* orthorhombic GeSe2 (space group Fdd2, no. 43): HSE06 calculated lowest direct bandgap 2.51 eV, calculated band-gap energy (incl. SOC) 2.41 eV [measured: GeSe2 (P21/c): band gap 2.5 eV (crystalline); GeSe2 (amorphous): optical gap 2.24 eV (298 K, approximate)]